Simulation summary

Co3CuSe4S4 [C2/m, #12] by PBEsol+DMFT => largest paramagnetic-state d-shell local moment at long times 0.160 μ_B, largest instantaneous d-shell magnetic moment 1.359 μ_B, m*/m_band 1.168